Computed values

Within r2SCAN+rVV10, the (0 0 1) Tl$_2$Hg$_3$Se$_4$ surface (No. 15) is found to have a surface energy of 0.28 J/m2.
Within r2SCAN+rVV10, CuGaI4 (I-4) (at 300 K) is found to have a median free path (heat carriers) of 15 nm, a median speed (heat carriers) of 1.3 km/s and a median lifetime (heat carriers) of 11 ps.
Ba2AgSb3 (Fmmm) was studied in r2SCAN+rVV10, where its plasma frequency equals 2.40 eV, its rms Fermi velocity equals 4.99 ×10⁵ m/s, its resistivity times mean free path equals 45.9 ×10⁻¹⁶ Ω m², its lowest plasma frequency equals 1.24 eV, its highest plasma frequency equals 3.15 eV and its resistivity times mean free path along best axis equals 29.9 ×10⁻¹⁶ Ω m².
Cr$_2$GeN (No. 63) was studied in r²SCAN, where its quadrupole coupling size (Ge) equals 74.9 MHz, its highest NQR line (Ge) equals 12.4 MHz, its field gradient Vzz (N) equals 0.46 ×10²¹ V/m², its field gradient's asymmetry (N) equals 0.79, its quadrupole coupling size (N) equals 0.228 MHz and its highest NQR line (N) equals 0.215 MHz.
Within r²SCAN, trisodium niobate (No. 12) is found to have an elastic constant (C46) of -4.8 GPa.
Hf$_2$WCr$_3$ (No. 166) was studied in HSE06, where its density of states within about 0.4 eV of the Fermi level equals 0.437 states/eV per atom.
Within HSE06+SOC, Sr$_3$PN (No. 221) is found to have a undoped Seebeck coefficient with scattering by density of states (600 K) of -548 μV/K and a undoped Seebeck coefficient with scattering by density of states (900 K) of -414 μV/K.
KNa$_2$NbBr$_8$ (No. 2) was studied in r2SCAN+rVV10, where its electron mass (at 2° from a) equals 1.8 m_e, its electron mass (at 12° from b) equals 2.7 m_e and its electron mass (at 2° from the normal to the ab plane) equals 14 m_e.
Within r²SCAN, ScTa$_3$Fe$_8$ (No. 160) is found to have a log moment slope with log volume of 1.26 and a hydrostatic bulk modulus of 176 GPa.
A tantalum vacancy defect (v$_{Ta}$) in KTaS$_5$ (No. 14) (site 4e at 0.04 0.07 0.74) was studied in r2SCAN with HSE06 band edges (remark: further charges may be stable), where its transition level above valence band (+1/0) equals 0.64 eV, its transition level below conduction band (+1/0) equals 1.78 eV, its transition level above valence band (0/-1) equals 2.18 eV and its transition level below conduction band (0/-1) equals 0.25 eV.
Mn$_3$Ta$_2$Se$_8$ (No. 55) was studied in r²SCAN, where its field gradient Vzz (Ta) equals -12.5 ×10²¹ V/m², its field gradient's asymmetry (Ta) equals 0.07, its quadrupole coupling size (Ta) equals 957 MHz and its highest NQR line (Ta) equals 205 MHz.
Within PBEsol, Ti$_7$Cu$_3$Al$_4$ (No. 99) is found to have a bulk modulus of 129 GPa.